r2SCAN+rVV10 gives Li4 Si3 Zn1 (P3m1) a total magnetization of 0.00 μB per formula unit.
r2SCAN+U predicts that nickelic oxide (P2/m) has a total magnetization of 0.00 μB per formula unit.
r²SCAN predicts that B1 Ca1 O4 Sc1 (Pnma) has a total magnetization of 0.00 μB per formula unit.
HSE06 gives CuCd2InS4 (I-42m) a total magnetization of 0.00 μB per formula unit.
HSE06 gives FeTaO4 (C2/m) (remark: other calculations of this phase find no net moment) a total magnetization of 5.00 μB per formula unit.
MS0 predicts that Mo1 Ru1 (Pm3̄m) (remark: another spin order may be lower) has a total magnetization of 1.04 μB per formula unit.
r²SCAN predicts that Be1 Se2 Zn1 (Pm) has a total magnetization of 0.00 μB per formula unit.
r²SCAN gives Eu1 Hg1 In1 Na1 (P4/nmm) (remark: another spin order may be lower) a total magnetization of 7.17 μB per formula unit.
r2SCAN+U+rVV10 predicts that Cr2 Li5 O7 (C2/c) has a total magnetization of 0.00 μB per formula unit.
PBEsol predicts that Cu3 Ti2 (I4/mmm) (remark: other calculations of this phase find no net moment) has a total magnetization of 0.76 μB per formula unit.
r²SCAN predicts that Bi2 Ca1 Ge2 (P1̄) has a total magnetization of 0.00 μB per formula unit.
r²SCAN predicts that Al1 In1 N2 (Pmc2₁) has a total magnetization of 0.00 μB per formula unit.
r2SCAN+U gives Al1 Co1 Fe2 In3 O10 (R3m) (remark: the magnetic order is undecided) a total magnetization of 0.00 μB per formula unit.
r²SCAN gives BaPbHf2(BO3)4 (R-3) a total magnetization of 0.00 μB per formula unit.
r²SCAN gives Al1 Li2 Pt1 (F4̄3m) a total magnetization of 0.00 μB per formula unit.
r²SCAN gives F6 Gd1 Y1 (P2₁/m) (remark: the magnetic order is undecided) a total magnetization of 7.00 μB per formula unit.